Simulation summary

With r2SCAN, we obtain for Ca5Mg2Ga2 [Cmce] a principal component of the electric field gradient at the magnesium site of -0.51 ×10²¹ V/m², a quadrupole asymmetry parameter for magnesium of 0.44, a Mg NQCC (absolute value) of 2.46 MHz, a highest zero-field quadrupole resonance frequency of the Mg nuclei of 0.713 MHz, a principal component of the electric field gradient at the gallium site of -7.71 ×10²¹ V/m² and a quadrupole asymmetry parameter for gallium of 0.21. Calculations on CoCu$_{2}$LaRa$_{2}$O$_{7}$ [Pmmm] with r2SCAN+U yield a principal component of the electric field gradient at the radium site of -19.0 ×10²¹ V/m², a quadrupole asymmetry parameter for radium of 0.38, a principal component of the electric field gradient at the lanthanum site of -10.4 ×10²¹ V/m², a quadrupole asymmetry parameter for lanthanum of 0.17, a La NQCC (absolute value) of 51.7 MHz and a highest zero-field quadrupole resonance frequency of the La nuclei of 11.0 MHz. Calculations on ordered Rb$_{1.5}$Li$_{0.5}$PuSe$_{3}$ [C2/m] with r2SCAN+rVV10 yield a principal component of the electric field gradient at the lithium site of 0.036 ×10²¹ V/m², a quadrupole asymmetry parameter for lithium of 0.32, a Li NQCC (absolute value) of 0.035 MHz and a highest zero-field quadrupole resonance frequency of the Li nuclei of 0.018 MHz. With r2SCAN, we obtain for Zr4SnSb7 [Pm] a principal component of the electric field gradient at the tin site of -26.8 ×10²¹ V/m² and a quadrupole asymmetry parameter for tin of 0.02. With r2SCAN+rVV10, we obtain for AmKCs$_{2}$Cl$_{6}$ [Fm$\bar{3}$m] a principal component of the electric field gradient at the cesium site of -0.33 ×10²¹ V/m², a quadrupole asymmetry parameter for cesium of 0.00, a Cs NQCC (absolute value) of 0.027 MHz, a highest zero-field quadrupole resonance frequency of the Cs nuclei of 0.006 MHz, a principal component of the electric field gradient at the potassium site of 0.13 ×10²¹ V/m² and a quadrupole asymmetry parameter for potassium of 0.00. Calculations on Pb4MgTi2WO12 [I4/mmm] with r2SCAN yield a principal component of the electric field gradient at the lead site of 1.73 ×10²¹ V/m², a quadrupole asymmetry parameter for lead of 0.79, a principal component of the electric field gradient at the magnesium site of 0.066 ×10²¹ V/m², a quadrupole asymmetry parameter for magnesium of 0.00, a Mg NQCC (absolute value) of 0.315 MHz and a highest zero-field quadrupole resonance frequency of the Mg nuclei of 0.095 MHz. With r2SCAN+rVV10, we obtain for C12H13N3S [P-1] a principal component of the electric field gradient at the sulfur site of -21.7 ×10²¹ V/m², a quadrupole asymmetry parameter for sulfur of 0.84, a S NQCC (absolute value) of 36.4 MHz and a highest zero-field quadrupole resonance frequency of the S nuclei of 20.2 MHz. Calculations on Ga$_{5}$NbTi$_{6}$ [Immm] with r2SCAN yield a principal component of the electric field gradient at the niobium site of 1.39 ×10²¹ V/m², a quadrupole asymmetry parameter for niobium of 0.80, a Nb NQCC (absolute value) of 10.7 MHz and a highest zero-field quadrupole resonance frequency of the Nb nuclei of 1.69 MHz. With r2SCAN, we obtain for Ca2Pd5Ga4 [Fmmm] a principal component of the electric field gradient at the calcium site of 1.36 ×10²¹ V/m², a quadrupole asymmetry parameter for calcium of 0.86, a Ca NQCC (absolute value) of 1.34 MHz, a highest zero-field quadrupole resonance frequency of the Ca nuclei of 0.265 MHz, a principal component of the electric field gradient at the gallium site of -9.04 ×10²¹ V/m² and a quadrupole asymmetry parameter for gallium of 0.48. With r2SCAN+rVV10, we obtain for ordered Ba$_{3}$Sb$_{1.5}$P$_{0.5}$ [P2$_{1}$/c] a principal component of the electric field gradient at the phosphorus site of 1.81 ×10²¹ V/m² and a quadrupole asymmetry parameter for phosphorus of 0.44. With r2SCAN+rVV10, we obtain for Cd$_{2}$Rb$_{2}$Te$_{2}$Se [C2/m] a principal component of the electric field gradient at the rubidium site of 4.67 ×10²¹ V/m², a quadrupole asymmetry parameter for rubidium of 0.04, a Rb NQCC (absolute value) of 15.1 MHz, a highest zero-field quadrupole resonance frequency of the Rb nuclei of 7.54 MHz, a principal component of the electric field gradient at the cadmium site of 3.47 ×10²¹ V/m² and a quadrupole asymmetry parameter for cadmium of 0.91. With r2SCAN, we obtain for LaCrFeC2 [I-4m2] a principal component of the electric field gradient at the lanthanum site of -17.7 ×10²¹ V/m², a quadrupole asymmetry parameter for lanthanum of 0.00, a La NQCC (absolute value) of 88.2 MHz, a highest zero-field quadrupole resonance frequency of the La nuclei of 18.9 MHz, a principal component of the electric field gradient at the chromium site of 4.91 ×10²¹ V/m² and a quadrupole asymmetry parameter for chromium of 0.00. With r2SCAN, we obtain for Mg14NiSn [P-6m2] a principal component of the electric field gradient at the nickel site of 0.67 ×10²¹ V/m², a quadrupole asymmetry parameter for nickel of 0.00, a Ni NQCC (absolute value) of 2.61 MHz and a highest zero-field quadrupole resonance frequency of the Ni nuclei of 1.30 MHz. Calculations on AlGa$_{2}$Zn$_{9}$ [P4/mmm] with r2SCAN yield a principal component of the electric field gradient at the aluminum site of -0.24 ×10²¹ V/m², a quadrupole asymmetry parameter for aluminum of 0.00, an Al NQCC (absolute value) of 0.855 MHz and a highest zero-field quadrupole resonance frequency of the Al nuclei of 0.257 MHz. With r2SCAN, we obtain for CaAgC$_{2}$O$_{6}$ [C2/c] a principal component of the electric field gradient at the silver site of 8.48 ×10²¹ V/m², a quadrupole asymmetry parameter for silver of 0.13, a principal component of the electric field gradient at the calcium site of -1.93 ×10²¹ V/m², a quadrupole asymmetry parameter for calcium of 0.32, a Ca NQCC (absolute value) of 1.90 MHz and a highest zero-field quadrupole resonance frequency of the Ca nuclei of 0.403 MHz. Calculations on Zn$_{3}$NiSr [Pm$\bar{3}$m] with r2SCAN yield a principal component of the electric field gradient at the strontium site of 0.00 ×10²¹ V/m², a principal component of the electric field gradient at the nickel site of 0.00 ×10²¹ V/m², a principal component of the electric field gradient at the zinc site of -11.5 ×10²¹ V/m², a quadrupole asymmetry parameter for zinc of 0.00, a Zn NQCC (absolute value) of 33.9 MHz and a highest zero-field quadrupole resonance frequency of the Zn nuclei of 10.2 MHz. Calculations on Cs2AgErCl6 [Fm-3m] with r2SCAN+rVV10 yield a principal component of the electric field gradient at the cesium site of 0.00 ×10²¹ V/m², a principal component of the electric field gradient at the silver site of 0.00 ×10²¹ V/m², a principal component of the electric field gradient at the erbium site of 0.00 ×10²¹ V/m², a principal component of the electric field gradient at the chlorine site of 5.77 ×10²¹ V/m², a quadrupole asymmetry parameter for chlorine of 0.00 and a Cl NQCC (absolute value) of 11.4 MHz. With r2SCAN, we obtain for FeMgY$_{4}$ [C2/m] a principal component of the electric field gradient at the magnesium site of -0.22 ×10²¹ V/m², a quadrupole asymmetry parameter for magnesium of 0.52, a Mg NQCC (absolute value) of 1.06 MHz, a highest zero-field quadrupole resonance frequency of the Mg nuclei of 0.304 MHz, a principal component of the electric field gradient at the iron site of 1.75 ×10²¹ V/m² and a quadrupole asymmetry parameter for iron of 0.22. Calculations on Al$_{2}$AuTi$_{5}$ [I4/mmm] with r2SCAN yield a principal component of the electric field gradient at the aluminum site of -2.26 ×10²¹ V/m², a quadrupole asymmetry parameter for aluminum of 0.00, an Al NQCC (absolute value) of 7.99 MHz and a highest zero-field quadrupole resonance frequency of the Al nuclei of 2.40 MHz. Calculations on Ag$_{2}$YBa [P4/mmm] with r2SCAN yield a principal component of the electric field gradient at the barium site of -10.7 ×10²¹ V/m², a quadrupole asymmetry parameter for barium of 0.00, a Ba NQCC (absolute value) of 60.9 MHz, a highest zero-field quadrupole resonance frequency of the Ba nuclei of 30.5 MHz, a principal component of the electric field gradient at the yttrium site of 5.02 ×10²¹ V/m² and a quadrupole asymmetry parameter for yttrium of 0.00. Calculations on TaPtGa [P63/mmc] with r2SCAN yield a principal component of the electric field gradient at the tantalum site of -34.0 ×10²¹ V/m², a quadrupole asymmetry parameter for tantalum of 0.00, a Ta NQCC (absolute value) of 2608 MHz, a highest zero-field quadrupole resonance frequency of the Ta nuclei of 559 MHz, a principal component of the electric field gradient at the gallium site of 8.32 ×10²¹ V/m² and a quadrupole asymmetry parameter for gallium of 0.00. With r2SCAN, we obtain for AlZnZr [Imma] a principal component of the electric field gradient at the zirconium site of 0.60 ×10²¹ V/m², a quadrupole asymmetry parameter for zirconium of 0.51, a Zr NQCC (absolute value) of 2.56 MHz, a highest zero-field quadrupole resonance frequency of the Zr nuclei of 0.733 MHz, a principal component of the electric field gradient at the zinc site of 2.59 ×10²¹ V/m² and a quadrupole asymmetry parameter for zinc of 0.16. With r2SCAN+rVV10, we obtain for SnY$_{2}$Rb$_{2}$S$_{6}$ [C2/m] a principal component of the electric field gradient at the tin site of -2.41 ×10²¹ V/m² and a quadrupole asymmetry parameter for tin of 0.39. Calculations on InCd$_{2}$RbBr$_{6}$ [C2/c] with r2SCAN+rVV10 yield a principal component of the electric field gradient at the indium site of -2.07 ×10²¹ V/m², a quadrupole asymmetry parameter for indium of 0.01, an In NQCC (absolute value) of 38.6 MHz and a highest zero-field quadrupole resonance frequency of the In nuclei of 6.43 MHz. Calculations on GaNiYGe$_{2}$ [Cmmm] with r2SCAN yield a principal component of the electric field gradient at the gallium site of 11.7 ×10²¹ V/m², a quadrupole asymmetry parameter for gallium of 0.74, a Ga NQCC (absolute value) of 48.5 MHz and a highest zero-field quadrupole resonance frequency of the Ga nuclei of 26.4 MHz. Calculations on Ba2HoInSe5 [Cmc21] with r2SCAN+rVV10 yield a principal component of the electric field gradient at the indium site of 10.2 ×10²¹ V/m², a quadrupole asymmetry parameter for indium of 0.84, an In NQCC (absolute value) of 190 MHz and a highest zero-field quadrupole resonance frequency of the In nuclei of 29.7 MHz. With r2SCAN+rVV10, we obtain for AuRbI$_{2}$Cl$_{2}$ [P2$_{1}$/c] a principal component of the electric field gradient at the rubidium site of -3.20 ×10²¹ V/m², a quadrupole asymmetry parameter for rubidium of 0.33, a Rb NQCC (absolute value) of 10.3 MHz, a highest zero-field quadrupole resonance frequency of the Rb nuclei of 5.26 MHz, a principal component of the electric field gradient at the iodine site of 84.9 ×10²¹ V/m² and a quadrupole asymmetry parameter for iodine of 0.12. Calculations on MgBa$_{2}$O$_{2}$Cl$_{2}$ [I4/mmm] with r2SCAN yield a principal component of the electric field gradient at the barium site of 0.53 ×10²¹ V/m², a quadrupole asymmetry parameter for barium of 0.00, a Ba NQCC (absolute value) of 3.04 MHz, a highest zero-field quadrupole resonance frequency of the Ba nuclei of 1.52 MHz, a principal component of the electric field gradient at the magnesium site of 4.14 ×10²¹ V/m² and a quadrupole asymmetry parameter for magnesium of 0.00. With r2SCAN, we obtain for AgPtMgBa [R3m] a principal component of the electric field gradient at the barium site of -9.80 ×10²¹ V/m², a quadrupole asymmetry parameter for barium of 0.00, a Ba NQCC (absolute value) of 55.9 MHz, a highest zero-field quadrupole resonance frequency of the Ba nuclei of 28.0 MHz, a principal component of the electric field gradient at the magnesium site of 2.76 ×10²¹ V/m² and a quadrupole asymmetry parameter for magnesium of 0.00. Calculations on tetragonal TiMnGeO₆ [P4₂nm, No. 102] with r2SCAN+U yield a principal component of the electric field gradient at the manganese site of -0.99 ×10²¹ V/m², a quadrupole asymmetry parameter for manganese of 0.57, a Mn NQCC (absolute value) of 7.90 MHz, a highest zero-field quadrupole resonance frequency of the Mn nuclei of 2.24 MHz, a principal component of the electric field gradient at the titanium site of -2.45 ×10²¹ V/m² and a quadrupole asymmetry parameter for titanium of 0.70. Calculations on Au$_{13}$Si$_{2}$ [P$\bar{1}$] with r2SCAN yield a principal component of the electric field gradient at the silicon site of -1.63 ×10²¹ V/m² and a quadrupole asymmetry parameter for silicon of 0.62. Calculations on AcCe$_{2}$Cs$_{3}$Se$_{6}$ [C2/m] with r2SCAN+rVV10 yield a principal component of the electric field gradient at the actinium site of 13.9 ×10²¹ V/m² and a quadrupole asymmetry parameter for actinium of 0.03.